Task: estimate the r2SCAN meta-GGA result for Cs₂Rb₂SeS₃ (Pmm2).
Answer: magnetic moment 0.00 μB/formula unit

Task: estimate the r2SCAN meta-GGA result for Cs₂AgVO₄ (Cmc2₁).
Answer: magnetic moment 0.00 μB/formula unit